Simulation summary

According to MACE-MPA-0 (machine-learned potential), CaCO3 [P-1, No. 2] has a unit-cell volume of 125.7 Å³ and a number of atoms in the cell of 10. According to PBE, Cu2Se [Pn-3m, No. 224] has a unit cell volume (Z = 2) of 143.0 Å³ and a volume per atom of 23.83 Å³. At the r2SCAN+rVV10 level, W3AsTe5 [C2/m, No. 12] shows a unit cell volume (Z = 4) of 902.2 Å³. According to r²SCAN, WRh [P4/mmm, No. 123] has a unit-cell volume of 29.41 Å³, a number of formula units Z of 1 and a volume per atom of 14.70 Å³.